Computed values

Formula & Symmetry & Case & Method & Remark & Result & measured \\
\hline
Be$_{13}$Al$_2$Si$_{13}$P$_{28}$ (101) surface & P1 & - & r²SCAN & may be polar & surface energy 1.33 J/m^2 & - \\
NaCa$_2$SbBr$_8$ & P2/m & - & r2SCAN+rVV10 & - & conduction-band effective mass along the [101] axis 0.27 m₀; conduction-band effective mass at 4° from [10$\bar{1}$] 4.1 m₀ & - \\
MnPd$_3$PtNi$_3$ & P$\bar{4}$m2 & lattice fixed to that of MnFe$_3$PtNi$_3$ & GGA-PBEsol & doubtful & electronic DOS in a window of about ±0.2 eV centered on the Fermi energy 1.259 states/eV per atom; DOS spin polarization near E$_F$ -8.52 %; largest single-site spin moment (m$_{max}$) 2.799 μB & - \\
K2LiAlP2 & Ibam & C on P's site, in the growth that favours it most & r2SCAN with HSE06 band edges & - & energy of formation for net charge +1 with the electron chemical potential at the VBM 2.07 eV; energy of formation for net charge 0 with the electron chemical potential at the VBM 2.31 eV; energy of formation for net charge -1 with the electron chemical potential at the VBM 3.42 eV & - \\
Hg$_2$Mn$_3$O$_8$ & C2/m & - & r2SCAN+U & - & calculated density 7.57 g/cm³; energy above the lowest-energy combination of other phases -6 meV/atom & - \\
TiTaMo & C2/m & - & r²SCAN & - & bulk elastic modulus 190 GPa & - \\
BiSe$_2$ & C2/m & $\mathrm{P_{Se}}$, most favourable growth environment for this defect, position 4i, (x, y, z) = (0.39, 0, 0.93) & r2SCAN+rVV10 with HSE06 band edges & - & energy of formation for net charge +3 with the electron chemical potential at the VBM 0.48 eV; energy of formation for net charge +2 with the electron chemical potential at the VBM 1.42 eV; energy of formation for net charge +1 with the electron chemical potential at the VBM 1.59 eV; energy of formation for net charge -1 with the electron chemical potential at the VBM 2.00 eV & - \\
Ga$_2$AlBSb$_4$ & P3m1 & - & PET-OMat-S (machine-learned potential) & - & V/N 27.1 Å³/atom & - \\
AuSb$_2$–Si(111) interface & - & - & r2SCAN with HSE06 band edges & this method failed its lab check & n-SBH 0.62 eV & - \\
ordered Ba$_{0.25}$Sr$_{0.75}$O & Cmmm & conduction electrons & r2SCAN + SOC & - & peak relaxation-time-normalized power factor at 300 K with S at least 100 μV K⁻¹ in absolute value 9.1 ×10¹⁰ W/(m K² s) & - \\
K$_2$AgAuTe$_2$ & P$\bar{6}$m2 & - & GGA-PBEsol & - & V/N 30.8 Å³/atom & - \\
KCdCrBr$_6$ & P312 & +1% biaxial (0001) strain at constant perpendicular cell length & HSE & - & magnetic moment 0.33 μ_B/atom & - \\
wurtzite CoO & - & - & r2SCAN+U and HSE06 & - & vibrational frequency with the highest IR intensity 436 cm⁻¹; IR intensity of the most intense mode 680 km/mol; summed IR intensity ΣI_IR 1015 km/mol; highest polar LO phonon frequency 598 cm⁻¹ & CoO (rock-salt, Fm-3m): zone-centre LO phonon = 552 cm⁻¹ (298 K, IR reflectance) \\
Ag3Sc3HfS8 & C2/m & - & r²SCAN & - & shear modulus 15.5 GPa; Young's modulus E 40.7 GPa; transverse contraction ratio 0.31; calculated density 4.67 g/cm³; bulk modulus 9.8 GPa; Ranganathan–Ostoja-Starzewski anisotropy index 30 & - \\
Cu5AgBe3Al & P4mm & spin-orbit: if heavy & isotropic Eliashberg theory in r2SCAN & - & r2SCAN superconducting transition temperature from isotropic Eliashberg theory including any spin-orbit correction 0.0 K & - \\
C$_{12}$H$_{19}$BiN$_2$O$_4$S & Pc & - & HSE & - & calculated lowest direct bandgap 5.17 eV; calculated band gap with SOC 4.74 eV; calculated direct band gap with SOC 4.80 eV & - \\